First-principles data

Formula	Space group	Case	Theory	Remark	Result	measured
TlPbVO5	C2/c	-	r2SCAN shifted to the HSE06 gap	-	onset of direct absorption at 1 per μm 3.52 eV; calculated onset above band gap 0.47 eV; onset of direct absorption at 10 per μm 3.86 eV; direct absorption at 589 nm 0.00 per μm; efficiency of an ideal solar cell 0.5 μm thick by direct absorption 1.0 %	-
HfNbMn2	P4/mmm	-	PBEsol	doubtful: two programs disagree under PBEsol	refractive index at 589 nm 4.503; extinction coefficient at 589 nm 4.040; extinction coefficient at 193 nm 2.960	-
Bi4SeS3Cl4	Pm, No. 6	-	PET-OMat-S+D3(BJ) (machine-learned potential)	-	formation energy -0.8 eV per atom	-
AuAgTeSe3	P2_1/m, No. 11	P_Se, crystallographic site 2e, x/a = 0.4, y/b = 0.25, z/c = 0.35	r2SCAN+rVV10 with HSE06 band edges	-	transition level above valence band (0/-1) 0.02 eV; transition level below conduction band (0/-1) 0.21 eV	-
Pb5Rh4	Fmmm, No. 69	-	r²SCAN	-	colour CIELAB (L*) 80; colour CIELAB (a*) 2; colour CIELAB (b*) 5; colour CIELAB (C*) 5	-
Pb3ZrTi2O9	Pmm2	-	r²SCAN	-	isochoric specific heat at 298 K 0.321 J/(g K)	-
Ga2Mg	P6_3/mmc, No. 194	-	r²SCAN	-	formation energy -0.1 eV per atom	Ga2Mg (phase not stated): formation enthalpy = -34.2 kJ/mol (referred to solid Mg and solid Ga)
Pm-3m FeCo(110) on I-42d ZnSnAs2(110)	-	-	r2SCAN+rVV10	this method failed a lab check: work of separation	work of separation 2.47 J/m²	-
AuTa2S6	C2/m	-	r2SCAN+rVV10	-	interband ε2 (0.5 eV) 12; interband ε2 (0.75 eV) 14; interband ε2 (1 eV) 8.5; interband ε2 (1.25 eV) 5.3; interband ε2 (1.5 eV) 6.4; interband ε2 (2 eV) 3.9	-
Ir3La3Si	C2/m, No. 12	-	r²SCAN	-	nearest neighbours (Ir–Si) 2.34 Å; nearest neighbours (Ir–Ir) 2.88 Å; nearest neighbours (La–Ir) 2.92 Å	-
TiOBr	Pmmn	at 300 K	r2SCAN+U+rVV10	-	lattice thermal conductivity (a) 11 W/(m K); lattice thermal conductivity (b) 15 W/(m K); lattice thermal conductivity (c) 1.1 W/(m K)	-
HfLa2LiS5	Cmc2_1, No. 36	-	r²SCAN	-	states at Fermi level with spin-orbit coupling 0.19 per eV per atom; cohesive energy with spin-orbit coupling 5.45 eV/atom	-
BiIn4Mg5	P4/mmm, No. 123	-	r²SCAN	-	field gradient Vzz (Bi) 19.3 ×10²¹ V/m²; field gradient's asymmetry (Bi) 0.00; quadrupole coupling size (Bi) 197 MHz; highest NQR line (Bi) 32.8 MHz	-
GeSe2O6	P2_1/c, No. 14	S_O, crystallographic site 4e, x/a = 0.29, y/b = 0.71, z/c = 0.59	DD-RSH-CAM	-	transition level above valence band (+4/0) 2.35 eV; transition level below conduction band (+4/0) 5.46 eV	-
lanthanum lutetium oxide/strontium stannate, coherently strained to (001)-oriented PbSnO3	-	-	a dielectric-dependent hybrid + spin-orbit coupling	this method failed a lab check: barrier for electrons	electron barrier from the first layer into the second -3.416 eV	-
sapphire (Al2O3)	-	-	r2SCAN + spin-orbit coupling	-	valence spin splitting 0.00 meV; valence spin splitting coefficient α 0.00 eV Å; conduction spin splitting 0.00 meV; conduction spin splitting coefficient α 0.00 eV Å	-